## Ba2GdTaSe6 [P21/c]
PBE results
unit-cell volume: 590.0 Å³
number of atoms in the cell: 20
volume per atom: 29.50 Å³

## Ba5Bi3O [No. 62]
r2SCAN results
cell volume: 1468 Å³
number of atoms in the cell: 36
volume per atom: 40.79 Å³

## CuInSeS [No. 24]
HSE06 results
conventional cell volume (16 atoms): 370.4 Å³

## Mn4Sb2Te [No. 119]
r2SCAN+rVV10 results
cell volume (Z = 2): 375.5 Å³

## Y6ZnTe5 [No. 12]
r2SCAN+rVV10 results
volume of the conventional unit cell (Z = 2): 686.2 Å³

## Sc2PtCdZn2 [No. 38]
PET-OMAD-S (machine-learned potential) results
conventional cell volume: 414.5 Å³
number of formula units Z: 4
volume per atom: 17.27 Å³

## Al3RhCo4Ir4 [No. 10]
PBEsol results
volume of the conventional unit cell (Z = 1): 150.2 Å³
volume per atom: 12.52 Å³

## TlSrPSe4 [No. 11]
r2SCAN+rVV10 results
unit cell volume (Z = 2): 397.6 Å³

## KTlBeF6 [No. 11]
r2SCAN results
cell volume V (18 atoms): 229.9 Å³
volume per atom: 12.77 Å³

## GdCoAl2 [No. 65]
PBEsol results
cell volume: 288.5 Å³
number of formula units Z: 4
volume per atom: 18.03 Å³

## KNaSb2O6 [No. 148]
r2SCAN results
volume of the unit cell (hexagonal axes): 2547 Å³
number of formula units Z: 18

## B2 titanium aluminide
MACE-MPA-0 (machine-learned potential) results
unit-cell volume: 32.71 Å³
number of atoms in the cell: 2

## CsSrBr3 [Pnma]
PBEsol results
unit-cell volume (20 atoms): 747.9 Å³

## Ba3HfMn2O9 [P3m1]
PBEsol results
cell volume: 185.1 Å³
number of atoms in the cell: 15

## Ti2TaPd9 [No. 123]
r2SCAN results
unit-cell volume: 179.6 Å³
number of formula units Z: 1

## LaSc6S8 [R-3]
PBE results
unit cell volume (hexagonal axes, 45 atoms): 1033 Å³

## zinc-blende ZnSe [F-43m]
rev-vdW-DF2 results
unit cell volume: 185.0 Å³
number of atoms in the cell: 8

## HgNbS2 [P-6m2]
r2SCAN+rVV10 results
cell volume (4 atoms): 84.68 Å³

## bcc tungsten
MS-B86bl results
unit cell volume: 31.58 Å³
number of atoms in the cell: 2

## Rb2In2(Te4O10)(TeO3)2 [P-1]
LAK results
unit cell volume: 470.9 Å³
number of atoms in the cell: 26

## gallium(III) nitride [No. 187]
MACE-MPA-0 (machine-learned potential) results
unit cell volume: 20.30 Å³
number of formula units Z: 1

## Y3Sc2InN6 [No. 156]
PBE results
unit cell volume (Z = 1): 160.1 Å³

## Sm4EuNi3C [No. 12]
r2SCAN results
volume of the unit cell: 1636 Å³
number of atoms in the cell: 72

## silicon-II
LDA results
conventional cell volume (4 atoms): 59.54 Å³